TiSeCl (space group #11); HSE06+D3; cell volume (Z = 2): 130.0 Å³